Calculated properties

According to r²SCAN with HSE06 band edges, Ba on the K site (Ba_{K}) in KTP-type KSnO(PO4) (site 4a at 0.13 0.78 0.26, in the growth that favours it most) (remark: further charges may be stable) has a formation energy with Fermi level in mid gap of -0.20 eV.